We ran SevenNet-l3i5 (machine-learned potential) on Ni4Zn3Al in I4/mmm (remark: without LO-TO splitting) and found that its ω_max(Γ) is 301 1/cm.